Ba2CaWN4 (space group Fddd), (101) surface, ending in Ba over Ca / DFT (r2SCAN) / outward shift δz of outer Ba atoms with respect to mid-slab -0.47 Å
orthorhombic HfMgBa₂Se₅ (010) (space group Cmc2₁), terminated by half a plane of Se, with Mg beneath / r²SCAN+rVV10 / outward shift δz of outer Se atoms with respect to mid-slab 0.05 Å
La2MgCu2 (space group P4/mbm), (201) surface, ending in Cu over La / DFT (r2SCAN) / outward shift δz of outer Cu atoms with respect to mid-slab -0.30 Å
VSbO5 (space group C2/c), (100) surface, ending in O over O and VSbO / DFT (r2SCAN) / outward shift δz of outer O atoms with respect to mid-slab -0.09 Å